cubic yttrium sesquioxide (Ia-3), germanium substitutional on yttrium neighboring hydrogen in an interstitial position by PBE0 -> binding energy (positive if they attract) (Ge_Y(+1) + H_i(+1) → Ge_Y–H_i(+2)) 0.31 eV, binding energy (positive if they attract) (Ge_Y(+1) + H_i(-1) → Ge_Y–H_i(0)) 0.83 eV, binding energy (positive if they attract) (Ge_Y(-1) + H_i(-1) → Ge_Y–H_i(-2)) -0.13 eV
Tl4O3 (P21/m) by r2SCAN+rVV10 and r2SCAN -> electron Frohlich coupling 1.05, electron polaron binding 33 meV, electron polaron mass 0.33 m_e, hole Frohlich coupling 1.70, hole polaron binding 54 meV, hole polaron mass 0.98 m_e
valentinite (antimony sesquioxide), electrons in the conduction band by r2SCAN+SOC -> Seebeck coefficient at 900 K (doping 1e+18 per cm³) -633 μV/K, Seebeck coefficient at 900 K (doping 1e+19 per cm³) -435 μV/K, Seebeck coefficient at 900 K (doping 1e+20 per cm³) -244 μV/K, Seebeck coefficient at 900 K (doping 1e+21 per cm³) -100 μV/K
monoclinic Mo4O11 by hybrid DFT (HSE06) -> theoretical band gap 0.00 eV